BiB3O6 [Pca2_1, #29] by r²SCAN shifted to the HSE06 gap+SOC => RI at 589 nm (along a) 2.08, real part of the refractive index for E ∥ b at 589 nm 2.08, RI at 589 nm (along c) 2.12 [expt.: BiB3O6 (C2): refractive index 1.8111 (at 589 nm, middle principal value), refractive index 1.9518 (at 589 nm, greatest principal value)]
rubidium thallium fluoride (Rb3TlF6) [I4/mmm, #139] by r²SCAN shifted to the HSE06 gap => RI at 589 nm (polarization ⊥ c) 1.45, RI at 589 nm (along c) 1.44